Computed values

compound & space group & functional & result \\
\hline
intermetallic CrFeIr$_6$ & P-6m2, no. 187 & r²SCAN & chromium 3d density of states at the Fermi energy per eV per chromium atom 0.92; iron 3d density of states at the Fermi energy per eV per iron atom 0.56; iridium 5d density of states at the Fermi energy per eV per iridium atom 0.74 \\
intermetallic TiVNi$_6$ & P-6m2, no. 187 & r²SCAN & titanium 3d density of states at the Fermi energy per eV per titanium atom 0.27; vanadium 3d density of states at the Fermi energy per eV per vanadium atom 0.98; nickel 3d density of states at the Fermi energy per eV per nickel atom 0.34 \\
Ti2TaB4 & Immm & r²SCAN & titanium 3d density of states at the Fermi energy per eV per titanium atom 0.62; tantalum 5d density of states at the Fermi energy per eV per tantalum atom 0.36; boron 2p density of states at the Fermi energy per eV per boron atom 0.063 \\
HfCo$_4$P$_2$ (hafnium cobalt phosphide) & P4$_2$/mnm, no. 136 & r²SCAN & hafnium 5d density of states at the Fermi energy per eV per hafnium atom 0.47; cobalt 3d density of states at the Fermi energy per eV per cobalt atom 0.67; phosphorus 3p density of states at the Fermi energy per eV per phosphorus atom 0.16 \\
Pd4PtCu & P2/m & r²SCAN & palladium 4d density of states at the Fermi energy per eV per palladium atom 1.27; platinum 5d density of states at the Fermi energy per eV per platinum atom 1.33; copper 3d density of states at the Fermi energy per eV per copper atom 0.30 \\
Sc6CoAg2 & Amm2 & r²SCAN & scandium 3d density of states at the Fermi energy per eV per scandium atom 1.02; cobalt 3d density of states at the Fermi energy per eV per cobalt atom 0.47; silver 4d density of states at the Fermi energy per eV per silver atom 0.048 \\
Ba2AgIn3 & Cm & r²SCAN & barium 5d density of states at the Fermi energy per eV per barium atom 0.67; silver 4d density of states at the Fermi energy per eV per silver atom 0.052; indium 5s density of states at the Fermi energy per eV per indium atom 0.039; indium 5p density of states at the Fermi energy per eV per indium atom 0.64 \\
intermetallic Pd$_9$SnBi$_2$ & P4/mmm, no. 123 & r²SCAN & palladium 4d density of states at the Fermi energy per eV per palladium atom 0.41; tin 5s density of states at the Fermi energy per eV per tin atom 0.033; tin 5p density of states at the Fermi energy per eV per tin atom 0.36; bismuth 6s density of states at the Fermi energy per eV per bismuth atom 0.044; bismuth 6p density of states at the Fermi energy per eV per bismuth atom 0.90 \\
intermetallic Y$_6$RuIn$_2$ & Pmm2, no. 25 & r²SCAN & yttrium 4d density of states at the Fermi energy per eV per yttrium atom 1.01; ruthenium 4d density of states at the Fermi energy per eV per ruthenium atom 0.53; indium 5s density of states at the Fermi energy per eV per indium atom 0.032; indium 5p density of states at the Fermi energy per eV per indium atom 0.60 \\
PtAsSe4 & C2/m & r2SCAN+rVV10 & platinum 5d density of states at the Fermi energy per eV per platinum atom 0.27; arsenic 4s density of states at the Fermi energy per eV per arsenic atom 0.34; arsenic 4p density of states at the Fermi energy per eV per arsenic atom 0.050; selenium 4p density of states at the Fermi energy per eV per selenium atom 0.45 \\
monoclinic Cs2Pd2UTe4 & C2/m & r2SCAN+rVV10 & palladium 4d density of states at the Fermi energy per eV per palladium atom 0.47; uranium 6d density of states at the Fermi energy per eV per uranium atom 0.17; uranium 5f density of states at the Fermi energy per eV per uranium atom 0.52; tellurium 5s density of states at the Fermi energy per eV per tellurium atom 0.008; tellurium 5p density of states at the Fermi energy per eV per tellurium atom 0.32 \\
Zr$_6$Zn$_{23}$B (zirconium zinc boride) & Fm-3m, no. 225 & r²SCAN & zirconium 4d density of states at the Fermi energy per eV per zirconium atom 0.88; zinc 3d density of states at the Fermi energy per eV per zinc atom 0.009; boron 2p density of states at the Fermi energy per eV per boron atom 0.068 \\
YbRh$_2$SiP & I4mm, no. 107 & r²SCAN & ytterbium 5d density of states at the Fermi energy per eV per ytterbium atom 0.35; ytterbium 4f density of states at the Fermi energy per eV per ytterbium atom 1.13; rhodium 4d density of states at the Fermi energy per eV per rhodium atom 0.45; silicon 3p density of states at the Fermi energy per eV per silicon atom 0.16; phosphorus 3p density of states at the Fermi energy per eV per phosphorus atom 0.28 \\
intermetallic Nb$_2$Co$_2$Ga & P4/mbm, no. 127 & r²SCAN & niobium 4d density of states at the Fermi energy per eV per niobium atom 0.48; cobalt 3d density of states at the Fermi energy per eV per cobalt atom 0.36; gallium 4s density of states at the Fermi energy per eV per gallium atom 0.020; gallium 4p density of states at the Fermi energy per eV per gallium atom 0.21 \\
Sc2MgIr4In & P4/mmm & r²SCAN & scandium 3d density of states at the Fermi energy per eV per scandium atom 0.32; iridium 5d density of states at the Fermi energy per eV per iridium atom 0.21; indium 5s density of states at the Fermi energy per eV per indium atom 0.034; indium 5p density of states at the Fermi energy per eV per indium atom 0.36 \\
Y$_2$MnAlC (yttrium manganese aluminum carbide) & P4/mmm, no. 123 & r²SCAN & yttrium 4d density of states at the Fermi energy per eV per yttrium atom 0.46; manganese 3d density of states at the Fermi energy per eV per manganese atom 0.38; aluminum 3p density of states at the Fermi energy per eV per aluminum atom 0.34; carbon 2p density of states at the Fermi energy per eV per carbon atom 0.11 \\
Sc$_2$Ni$_5$B$_4$ (scandium nickel boride) & C2, no. 5 & r²SCAN & scandium 3d density of states at the Fermi energy per eV per scandium atom 0.90; nickel 3d density of states at the Fermi energy per eV per nickel atom 0.61; boron 2p density of states at the Fermi energy per eV per boron atom 0.31 \\
intermetallic NbRhGa & P6$_3$/mmc, no. 194 & r²SCAN & niobium 4d density of states at the Fermi energy per eV per niobium atom 0.80; rhodium 4d density of states at the Fermi energy per eV per rhodium atom 0.35; gallium 4s density of states at the Fermi energy per eV per gallium atom 0.006; gallium 4p density of states at the Fermi energy per eV per gallium atom 0.12 \\
intermetallic Ag$_{11}$In$_9$ & P2/m, no. 10 & r²SCAN & silver 4d density of states at the Fermi energy per eV per silver atom 0.044; indium 5s density of states at the Fermi energy per eV per indium atom 0.10; indium 5p density of states at the Fermi energy per eV per indium atom 0.34 \\
YPdAl$_4$Ge$_2$ (yttrium palladium aluminum germanide) & R-3m, no. 166 & r²SCAN & yttrium 4d density of states at the Fermi energy per eV per yttrium atom 0.30; palladium 4d density of states at the Fermi energy per eV per palladium atom 0.068; aluminum 3p density of states at the Fermi energy per eV per aluminum atom 0.15; germanium 4s density of states at the Fermi energy per eV per germanium atom 0.008; germanium 4p density of states at the Fermi energy per eV per germanium atom 0.14 \\
β-magnesium silver antimonide & P4/nmm, no. 129 & r²SCAN & silver 4d density of states at the Fermi energy per eV per silver atom 0.025; antimony 5s density of states at the Fermi energy per eV per antimony atom 0.011; antimony 5p density of states at the Fermi energy per eV per antimony atom 0.15 \\
intermetallic La$_2$MnNi$_9$ & Cmmm, no. 65 & r²SCAN & lanthanum 5d density of states at the Fermi energy per eV per lanthanum atom 0.32; lanthanum 4f density of states at the Fermi energy per eV per lanthanum atom 0.049; manganese 3d density of states at the Fermi energy per eV per manganese atom 0.25; nickel 3d density of states at the Fermi energy per eV per nickel atom 0.61 \\
Ba$_3$Pd$_4$Ge$_4$ (barium palladium germanide) & Immm, no. 71 & r²SCAN & barium 5d density of states at the Fermi energy per eV per barium atom 0.43; palladium 4d density of states at the Fermi energy per eV per palladium atom 0.26; germanium 4s density of states at the Fermi energy per eV per germanium atom 0.029; germanium 4p density of states at the Fermi energy per eV per germanium atom 0.68 \\
intermetallic Ir$_2$PdAl$_3$ & P4/mmm, no. 123 & r²SCAN & iridium 5d density of states at the Fermi energy per eV per iridium atom 0.14; palladium 4d density of states at the Fermi energy per eV per palladium atom 0.16; aluminum 3p density of states at the Fermi energy per eV per aluminum atom 0.13 \\
CuAg2Au & P4/nmm & r²SCAN & copper 3d density of states at the Fermi energy per eV per copper atom 0.096; silver 4d density of states at the Fermi energy per eV per silver atom 0.044; gold 5d density of states at the Fermi energy per eV per gold atom 0.071 \\
Mg$_2$Pd$_8$Te (magnesium palladium telluride) & Immm, no. 71 & r²SCAN & palladium 4d density of states at the Fermi energy per eV per palladium atom 0.25; tellurium 5s density of states at the Fermi energy per eV per tellurium atom 0.039; tellurium 5p density of states at the Fermi energy per eV per tellurium atom 0.51 \\
Rb$_2$AgPdF$_6$ (rubidium silver palladium fluoride) & Fm-3m, no. 225 & r²SCAN & silver 4d density of states at the Fermi energy per eV per silver atom 0.25; palladium 4d density of states at the Fermi energy per eV per palladium atom 0.54; fluorine 2p density of states at the Fermi energy per eV per fluorine atom 0.089 \\
Ti3VGa2N2 & P3m1 & r²SCAN & titanium 3d density of states at the Fermi energy per eV per titanium atom 0.66; vanadium 3d density of states at the Fermi energy per eV per vanadium atom 0.59; gallium 4s density of states at the Fermi energy per eV per gallium atom 0.008; gallium 4p density of states at the Fermi energy per eV per gallium atom 0.13; nitrogen 2p density of states at the Fermi energy per eV per nitrogen atom 0.044 \\
intermetallic Sr$_3$AgAl$_4$ & Pmmn, no. 59 & r²SCAN & strontium 4d density of states at the Fermi energy per eV per strontium atom 0.35; silver 4d density of states at the Fermi energy per eV per silver atom 0.080; aluminum 3p density of states at the Fermi energy per eV per aluminum atom 0.47 \\
rhombohedral Sc2MgHfRh4 & R-3m & r²SCAN & scandium 3d density of states at the Fermi energy per eV per scandium atom 0.21; hafnium 5d density of states at the Fermi energy per eV per hafnium atom 0.27; rhodium 4d density of states at the Fermi energy per eV per rhodium atom 0.17 \\
tetragonal NdCo4B4 & P42/n & r²SCAN & neodymium 5d density of states at the Fermi energy per eV per neodymium atom 0.34; cobalt 3d density of states at the Fermi energy per eV per cobalt atom 0.68; boron 2p density of states at the Fermi energy per eV per boron atom 0.13 \\
intermetallic Fe$_3$Ni$_4$Al & I4/mmm, no. 139 & r²SCAN & iron 3d density of states at the Fermi energy per eV per iron atom 0.55; nickel 3d density of states at the Fermi energy per eV per nickel atom 0.31; aluminum 3p density of states at the Fermi energy per eV per aluminum atom 0.23 \\